Crystal & Symmetry & Case & Functional & Remark & Result \\
\hline
RbNiI3 & P63/mmc & - & r2SCAN+U+rVV10 & - & avg. spin mag. moment per Ni (own + induced) 2 μ_B \\
monoclinic LiSeH·H2O & C2/m, No. 12 & - & r2SCAN+rVV10 shifted to the HSE06 gap & - & direct absorption edge (α = 1 μm⁻¹) 4.64 eV; theoretical onset–gap separation (E_onset − E_gap) 0.05 eV; direct absorption edge (α = 10 μm⁻¹) 5.24 eV; coefficient of direct absorption for 589 nm light 0.00 per μm; η_max of an ideal 0.5 μm thick solar cell (direct transitions only) 0.0 % \\
tetragonal Ga2GeTe & I-42d, No. 122 & free carriers (electrons) & HSE06 + SOC & - & maximum power factor per unit relaxation time (PF/τ) at 300 K 17 ×10¹⁰ W/(m K² s); maximum power factor per unit relaxation time (PF/τ) at 600 K 58 ×10¹⁰ W/(m K² s); maximum power factor per unit relaxation time (PF/τ) at 900 K 110 ×10¹⁰ W/(m K² s) \\
LaSeS & P4/nmm & - & DFT-r2SCAN & - & average partial charge on lanthanum by Bader partitioning 1.89 e; average partial charge on selenium by Bader partitioning -0.60 e; average partial charge on sulfur by Bader partitioning -1.29 e \\
Y2Pt4InSn3 & P-4m2 & - & DFT-r2SCAN & - & Y 4d electron count per atom (filled states) 1.9; centre of gravity of the occupied Y 4d states with respect to the Fermi energy -2.36 eV; Pt 5d electron count per atom (filled states) 9.1; centre of gravity of the occupied Pt 5d states with respect to the Fermi energy -3.60 eV; In 5s electron count per atom (filled states) 1.1; centre of gravity of the occupied In 5s states with respect to the Fermi energy -6.32 eV \\
monoclinic La-Ni compound La3Ni2 & C2/m, No. 12 & - & DFT-r2SCAN & - & second-order elastic constant C11 65.4 GPa; second-order elastic constant C12 33.4 GPa; second-order elastic constant C13 23.6 GPa; second-order elastic constant C22 76.7 GPa; second-order elastic constant C23 30.3 GPa; second-order elastic constant C33 61.3 GPa \\
tetragonal Nb-Ru-Pt-Zn compound NbRuPtZn & I-4m2, No. 119 & - & DFT-r2SCAN & - & average partial charge on niobium by Bader partitioning 1.46 e; average partial charge on ruthenium by Bader partitioning -0.57 e; average partial charge on platinum by Bader partitioning -1.19 e; average partial charge on zinc by Bader partitioning 0.30 e \\
cubic Mg-Pt-Al compound Mg3Pt2Al & Fd-3m, No. 227 & - & DFT-r2SCAN & - & average on-site IFC (Mg) 84 N/m; average on-site IFC (Pt) 119 N/m; average on-site IFC (Al) 124 N/m \\
C12H8CdCl2N2 & C2/c & - & r2SCAN+rVV10 shifted to the HSE06 gap & - & zero-frequency electronic refractive index 1.91; high-frequency relative permittivity 3.64; refractive index n (λ = 589 nm) 2.00; long-wavelength Δn 0.526; birefringence Δn at 589 nm 0.640; Abbe value 13 \\
P63/m Nb3Te4(10-10)/Pn-3m Cu2O(110) stack & - & - & r2SCAN+rVV10 & - & shortest nearest-neighbour distance across the interface 2.04 Å \\
orthorhombic SnSiP3 & Pnma, No. 62 & - & r2SCAN + SOC & The undoped crystal's own electrons and holes change the coefficient by 10 μV/K or more up to 10²¹ per cm³ at 300 K, up to 10²¹ at 600 K and up to 10²¹ at 900 K, and the second set's often at heavier doping and lower temperature too. Those values, of which some even have their sign reversed, hang on the overlap, and on giving electrons and holes the same relaxation time. r2SCAN can close a real gap. HSE06 gives these bands no gap & intrinsic electrical conductivity in the a direction divided by the relaxation time at 300 K 240 ×10¹⁸ per Ω m s; intrinsic electrical conductivity in the a direction divided by the relaxation time at 600 K 240 ×10¹⁸ per Ω m s; intrinsic electrical conductivity in the a direction divided by the relaxation time at 900 K 240 ×10¹⁸ per Ω m s; σ_bb/τ at zero doping and T = 300 K 190 ×10¹⁸ per Ω m s; σ_bb/τ at zero doping and T = 600 K 190 ×10¹⁸ per Ω m s; σ_bb/τ at zero doping and T = 900 K 190 ×10¹⁸ per Ω m s \\
SmCoC2 & Cc & - & DFT-r2SCAN & - & atomic volume 12.5 Å^3/atom \\
PbSnSe4 & P4122 & - & DFT-r2SCAN & - & modulus of elasticity in shear 18 GPa; Young's modulus 46 GPa \\
CrxMn1−xSi (x = 0.25) & P213, No. 198 & random mixed crystal & DFT-r2SCAN & - & mixing energy per atom (ΔE_mix) 0.7 meV per atom; alloy interaction parameter 0.008 eV per shared site; net spin magnetic moment per atom 0.88 μB per atom; theoretical density 5.76 g/cm^3; relative volume of mixing ΔV_mix/V_Vegard -0.7 % \\
Sc2CoNiAl4 & Amm2 & - & DFT-r2SCAN & - & second-order elastic constant C44 61.1 GPa; second-order elastic constant C55 76.7 GPa; second-order elastic constant C66 116 GPa \\
HfSnSSe3 & P3m1 & at 1.5 GPa & MS2 & - & theoretical VBM–CBM gap 0.73 eV \\
La2AgGaS5 & Cmc21 & - & DFT-HSE06 & - & theoretical minimum vertical gap between the valence and conduction bands 2.19 eV; theoretical SOC-corrected band gap 2.12 eV \\
monoclinic Ca2YAgTe4 (calcium yttrium silver telluride) & P2/m, No. 10 & - & r2SCAN+rVV10 & - & compression modulus 48 GPa \\
a-Sb-Te-Ge-S (26 at.% Te, 24 at.% Ge and 22 at.% S, balance Sb) & - & - & DFT-r2SCAN & a learned potential made the glass & static relative permittivity ε_r 27.023 \\
tetragonal Ta-Fe-Pd compound TaFe2Pd & P4/mmm, No. 123 & - & DFT-r2SCAN & - & worst-axis resistivity scaling figure of merit ρ_0 × λ 14.8 ×10⁻¹⁶ Ω m²; charge-current spin polarization P_j -57 % \\
triclinic NiAsO2 & P1, No. 1 & - & DFT-HSE06 & - & theoretical minimum vertical gap between the valence and conduction bands 2.17 eV \\
AgZnVO4 & I-4 & - & DFT-r2SCAN & - & K/μ 4.32; longitudinal sound velocity 4.31 km s⁻¹; transverse sound velocity 1.81 km s⁻¹; Debye velocity 2.05 km s⁻¹; Debye temperature 246 K; minimum lattice thermal conductivity κ_min 0.72 W/(m·K) \\
cubic GaAs & - & Mg_Ga–V_As & DFT-r2SCAN & - & metastable (+1/+2) charge transition level above the VBM 0.06 eV; metastable (0/+1) charge transition level above the VBM -0.19 eV \\
orthorhombic Mn2MoO6 (manganese molybdenum oxide) & Pbcn, No. 60 & - & DFT-r2SCAN & - & net magnetization 0.89 μB per atom \\
hexagonal Zr2Se (zirconium selenide) & P63/mmc, No. 194 & +1.5% equibiaxial strain in (11-20), other strain components zero & DFT-HSE06 & - & theoretical VBM–CBM gap 0.00 eV \\
hexagonal Zr-Ta compound ZrTa2 & P63/mmc, No. 194 & - & DFT-r2SCAN & - & Zr 4d electron count per atom (filled states) 3.0; centre of gravity of the occupied Zr 4d states with respect to the Fermi energy -1.11 eV; Ta 5d electron count per atom (filled states) 4.1; centre of gravity of the occupied Ta 5d states with respect to the Fermi energy -1.49 eV \\
hexagonal Sc4AuZnC2 (scandium gold zinc carbide) & P-6m2, No. 187 & - & DFT-r2SCAN & - & ΔH_f -0.58 eV per atom \\
MgSiO3 post-perovskite & Cmcm, No. 63 & V_O^{×} center, O-rich conditions & DFT-r2SCAN & - & formation enthalpy 6.72 eV \\
rhombohedral Cs4Rb4AuTl6In5 & R-3, No. 148 & - & r2SCAN+rVV10 & - & theoretical density 5.84 g/cm^3; signed distance to the hull of all other phases (positive above) 0 meV per atom; atomisation energy per atom 2.14 eV per atom \\
tetragonal BaSeS2 & P-421m, No. 113 & 300 K & r2SCAN+rVV10 & - & phonon frequency below which 50% of the heat is carried for a grain size of 100 nm 52 1/cm; phonon frequency below which 90% of the heat is carried for a grain size of 100 nm 95 1/cm \\
orthorhombic CaYCuTeSe2 & Cmcm, No. 63 & Sm_Ca center, optimal growth conditions for forming the defect & r2SCAN+rVV10 with HSE06 band edges & - & E_f(q = +1, E_F = E_VBM) -0.33 eV; E_f(q = 0, E_F = E_VBM) 1.09 eV \\
orthorhombic La3P2Se & Immm, No. 71 & - & r2SCAN+rVV10 & - & imaginary dielectric function ε_2 (interband only) at 3 eV 5.6; imaginary dielectric function ε_2 (interband only) at 5 eV 7.4 \\